First-principles data

Q: What does r2SCAN meta-GGA give for Rb2SrCeO4 (space group P2/m)?
A: The unit cell volume is 150.2 Å³ and the number of atoms in the cell is 8.

Task: estimate the OFR2 result for L12 Pt₃Pb.
Answer: unit cell volume (4 atoms) 67.71 Å³

Task: estimate the OFR2 result for Ga2 Mo1 Zn1 (space group I4/mmm).
Answer: unit cell volume 115.2 Å³ and number of formula units Z 2

Q: What does HSE06 hybrid DFT give for Cu3 Ir1 Ti4 (space group P4mm)?
A: The unit cell volume is 116.1 Å³ and the number of formula units Z is 1.

Q: What does PBE+U give for Ge1 Mn2 O6 Ru1 (space group R3)?
A: The unit cell volume (hexagonal axes) is 336.0 Å³ and the number of atoms in the cell is 30.

Task: estimate the r2SCAN meta-GGA result for Al1 C4 Ti2 W2 Zr1 (space group P6₃/mmc).
Answer: unit cell volume (20 atoms) 238.2 Å³

Q: What does r2SCAN meta-GGA give for Lu1 Tc4 Zr1 (space group P6₃mc)?
A: The unit cell volume (12 atoms) is 207.6 Å³ and the volume per atom is 17.30 Å³.

Q: What does r2SCAN meta-GGA give for Al1 C1 Hf3 (space group Pm3̄m)?
A: The unit cell volume is 87.95 Å³ and the number of atoms in the cell is 5.

Q: What does MACE-MPA-0 (machine-learned potential) give for Be1 Mg2 Te4 Zn1 (space group R3m)?
A: The unit cell volume (hexagonal axes, Z = 3) is 726.4 Å³.

Q: What does r2SCAN meta-GGA give for NaGa2F7 (space group Imma)?
A: The unit cell volume is 540.8 Å³ and the number of formula units Z is 4.

Q: What does HSE06 hybrid DFT give for Au2 Bi1 Na1 Rb3 Sb1 (space group Pm)?
A: The unit cell volume is 290.8 Å³ and the number of formula units Z is 1.

Task: estimate the r2SCAN+U result for Cr1 Cs3 F7 (space group Pbam).
Answer: unit cell volume (22 atoms) 436.5 Å³

Q: What does r2SCAN meta-GGA give for Au3 Ni3 Sn2 (space group R3̄m)?
A: The unit cell volume (hexagonal axes) is 389.5 Å³, the number of formula units Z is 3 and the volume per atom is 16.23 Å³.

Q: What does GGA-PBEsol give for In1 Nb3 (space group Pm3̄n)?
A: The unit cell volume is 145.3 Å³, the number of atoms in the cell is 8 and the volume per atom is 18.16 Å³.

Task: estimate the r2SCAN+D4 result for Bi1 Sb3 Se1 Te5 (space group Cm).
Answer: unit cell volume (Z = 2) 656.4 Å³ and volume per atom 32.82 Å³

Task: estimate the HSE06+D3 result for Bi6 S2 Se4 Te3 (space group Cm).
Answer: unit cell volume 911.7 Å³ and number of atoms in the cell 30

Task: estimate the r2SCAN meta-GGA result for O9 P3 Y1 (space group Cc).
Answer: unit cell volume 766.5 Å³ and number of atoms in the cell 52

Q: What does r2SCAN meta-GGA give for Ca1 Pt2 Sn2 (space group P2₁/m)?
A: The unit cell volume (Z = 2) is 224.7 Å³.

Task: estimate the PET-OMat-S (machine-learned potential) result for Fe3Ni2 (space group P4/mmm).
Answer: unit cell volume (10 atoms) 113.2 Å³

Task: estimate the r2SCANh result for Ga1 N4 P1 Zn2 (space group I4̄2m).
Answer: unit cell volume (Z = 2) 168.0 Å³

Task: estimate the r2SCAN meta-GGA result for Fe1 Mn1 Ni6 (space group P4/mmm).
Answer: unit cell volume (8 atoms) 88.00 Å³

Task: estimate the r2SCAN meta-GGA result for Al4 Ni1 Rh1 Ru2 (space group Pmm2).
Answer: unit cell volume 103.2 Å³, number of atoms in the cell 8 and volume per atom 12.90 Å³

Task: estimate the HISS result for Cd3 Hg2 S1 Te4 (space group R3m).
Answer: unit cell volume (hexagonal axes, 30 atoms) 979.6 Å³

Task: estimate the r2SCAN meta-GGA result for Rh5 Si3 (space group Pbam).
Answer: unit cell volume (16 atoms) 211.4 Å³

Q: What does PET-MAD-S 1.6 (machine-learned potential) give for Ga1 Mg2 (space group P6₃/mmc)?
A: The unit cell volume is 121.9 Å³, the number of formula units Z is 2 and the volume per atom is 20.31 Å³.

Task: estimate the SevenNet-0 (machine-learned potential) result for CdHfO3 (space group R-3).
Answer: unit cell volume (hexagonal axes, 30 atoms) 406.9 Å³

Q: What does DFT-LDA give for Bi2 Ge1 S2 Te2 (space group R3m)?
A: The unit cell volume (hexagonal axes) is 558.4 Å³, the number of atoms in the cell is 21 and the volume per atom is 26.59 Å³.

Q: What does r2SCAN meta-GGA give for Co3 Ru1 Y2 (space group P6₃/mmc)?
A: The unit cell volume is 192.8 Å³, the number of formula units Z is 2 and the volume per atom is 16.07 Å³.

Task: estimate the GGA-PBEsol result for Ag1 Ba1 Pd1 Zn1 (space group R3m).
Answer: unit cell volume (hexagonal axes, 12 atoms) 286.6 Å³

Q: What does GGA-PBEsol give for Gd1 O4 W1 (space group Cmmm)?
A: The unit cell volume (12 atoms) is 158.9 Å³.

Task: estimate the GGA-PBEsol result for Co1 Fe1 Hf1 Ni1 (space group Pmm2).
Answer: unit cell volume (4 atoms) 52.09 Å³

Task: estimate the PET-OMat-S (machine-learned potential) result for Ag1 Cl3 (space group R3̄m).
Answer: unit cell volume (hexagonal axes, 12 atoms) 333.5 Å³